DFT results

MgMn2C in P63/mmc / r2SCAN meta-GGA / resistivity times mean free path along worst axis 54.5 ×10⁻¹⁶ Ω m²
MgV4Ru5 in P4/mmm / r2SCAN meta-GGA / resistivity times mean free path along worst axis 77.3 ×10⁻¹⁶ Ω m² / spin polarisation of current 12 %
tetragonal Mo2NbZr in #123 / r2SCAN meta-GGA / resistivity times mean free path along worst axis 6.00 ×10⁻¹⁶ Ω m²
rhombohedral In2Ag15La2 in #166 / r2SCAN meta-GGA / resistivity times mean free path along worst axis 17.2 ×10⁻¹⁶ Ω m²
tetragonal AuTiSc2N in #123 / r2SCAN meta-GGA / resistivity times mean free path along worst axis 23.0 ×10⁻¹⁶ Ω m²
monoclinic La6Sb3As2Te in #12 / r2SCAN+rVV10 / resistivity times mean free path along worst axis 60.5 ×10⁻¹⁶ Ω m²
tetragonal MgLa4Ca in #123 / r2SCAN meta-GGA / resistivity times mean free path along worst axis 29.8 ×10⁻¹⁶ Ω m²
MnCoB in Fmmm / r2SCAN meta-GGA / resistivity times mean free path along worst axis 24.8 ×10⁻¹⁶ Ω m² / spin polarisation of current 62 %
monoclinic Zn2Pd8Ta in #12 / r2SCAN meta-GGA / resistivity times mean free path along worst axis 19.6 ×10⁻¹⁶ Ω m²
monoclinic Pt3Ni7 in #12 / r2SCAN meta-GGA / resistivity times mean free path along worst axis 8.63 ×10⁻¹⁶ Ω m² / spin polarisation of current 35 %
tetragonal NiFe5Si2 in #115 / r2SCAN meta-GGA / resistivity times mean free path along worst axis 9.64 ×10⁻¹⁶ Ω m² / spin polarisation of current 77 %
monoclinic PtRh2Mg8 in #12 / r2SCAN meta-GGA / resistivity times mean free path along worst axis 16.1 ×10⁻¹⁶ Ω m²